Computed values

Compound & Space group & Method & Result \\
\hline
triclinic Cl$_8$Fe$_2$SnTl & #1 & r2SCAN+U+rVV10 & shortest Fe–Cl distance 2.18 Å; shortest Sn–Cl distance 2.56 Å; shortest Tl–Cl distance 3.13 Å \\
orthorhombic IrO$_2$Rb$_3$ & #58 & r2SCAN+rVV10 & shortest Ir–O distance 1.89 Å; shortest Rb–O distance 2.70 Å \\
Sc3CoRu2 & P4/mmm & r2SCAN & shortest Sc–Co distance 2.74 Å; shortest Sc–Ru distance 2.74 Å \\
Tl2Ag2F7 & Cmmm & r2SCAN & shortest Tl–F distance 2.26 Å; shortest Ag–F distance 2.49 Å \\
trigonal C$_2$Cr$_6$N & #162 & r2SCAN & shortest Cr–N distance 1.97 Å; shortest Cr–C distance 1.98 Å \\
monoclinic C$_6$H$_{10}$Cl$_6$O$_2$ & #14 & r2SCAN+rVV10 & shortest C–H distance 1.09 Å; shortest C–O distance 1.43 Å; shortest C–Cl distance 1.77 Å \\
tetragonal Ac$_3$IO$_4$ & #123 & r2SCAN & shortest Ac–O distance 2.39 Å; shortest Ac–I distance 3.91 Å \\
Th2CoB10 & Pbam & r2SCAN & closest B–B contact distance 1.67 Å; shortest Co–B distance 2.10 Å; shortest Th–B distance 2.87 Å \\
tetragonal La$_2$Pd$_3$RhSn$_4$ & #115 & r2SCAN & shortest Pd–Sn distance 2.62 Å; shortest Rh–Sn distance 2.65 Å; shortest La–Rh distance 3.49 Å \\
tetragonal Fe$_7$Si & #139 & r2SCAN & closest Fe–Fe contact distance 2.44 Å; shortest Fe–Si distance 2.47 Å \\
cubic AgIn$_5$O$_8$ & #216 & r2SCAN & shortest In–O distance 2.14 Å; shortest Ag–O distance 2.24 Å \\
triclinic Cl$_2$CrF$_2$In$_2$ & #2 & r2SCAN+U+rVV10 & shortest Cr–F distance 1.97 Å; shortest Cr–Cl distance 2.45 Å; shortest In–F distance 2.55 Å \\
orthorhombic NiPt$_2$Ru & #47 & r2SCAN & closest Pt–Pt contact distance 2.65 Å; shortest Ni–Ru distance 2.68 Å \\
tetragonal Pd$_9$ScTi$_2$ & #123 & r2SCAN & shortest Ti–Pd distance 2.71 Å; closest Pd–Pd contact distance 2.74 Å; shortest Sc–Pd distance 2.77 Å \\
orthorhombic AsBa$_2$GaP & #59 & r2SCAN+rVV10 & shortest Ga–As distance 2.41 Å; shortest Ga–P distance 2.45 Å; shortest Ba–As distance 3.33 Å \\
1T-NbTe2 & P-3m1 & r2SCAN+rVV10 & shortest Nb–Te distance 2.80 Å \\